strontium platinum germanide SrPtGe in P213, neutral Pt vacancy defect (VPt), Pt-rich
functional: DFT (r2SCAN)
defect formation energy without geometry optimisation: 2.69 eV
variation of the total magnetic moment: 0.0 Bohr magnetons